First-principles data

- Pt9ZnAl2 in #123: DFT-r2SCAN ε′(633 nm) 10, imaginary relative permittivity (2nk) at 633 nm 31
- SrCaZnAsP in Cmc21, electrons: HSE06 with spin–orbit coupling maximum S²σ/τ at 600 K for abs(S) ≥ 100 μV/K 11 ×10¹⁰ W/(m K² s), maximum S²σ/τ at 900 K for abs(S) ≥ 100 μV/K 22 ×10¹⁰ W/(m K² s)
- Li3Fe2HP4O14 in P-1: r²SCAN+U formation enthalpy -2.30 eV atom⁻¹
- Ca2ZnO3 in #71: WC computed electronic band gap 2.71 eV
- Ca2AsH in #63, neutral Ca-site vacancy (V(Ca)) (8-fold site), 32-site supercell, all Δμ = 0 relative to the elemental phases: DFT-r2SCAN formation energy 4.48 eV
- MgYNO in P4/mmm: DFT (LDA) V/N 12.3 Å³/atom
- monoclinic ZrO2 in #14, vacancy–H defect pair (V(Zr)–H(i)): PBE0 (remark: the host may rearrange around v_Zr–H_i(+1); the host may rearrange around v_Zr(0); v_Zr can rearrange into a lower defect) complex binding energy (positive means attraction) for V(Zr) (q = 0) + H(i) (q = +1) → (V(Zr)-H(i)) (q = +1) 1.07 eV
- A15 V3Sb: DFT (LDA) (remark: doubtful: the average over energy may be far from the value at the Fermi level itself, and can even change the other way) D(E) averaged from about 0.2 eV below to about 0.2 eV above EF 0.661 states/eV per atom